Calculated properties

Q: What does PET-OMat-S (machine-learned potential) give for La4CuIn3 in P4/mmm?
A: The unit cell volume is 234.0 Å³, the number of atoms in the cell is 8 and the volume per atom is 29.26 Å³.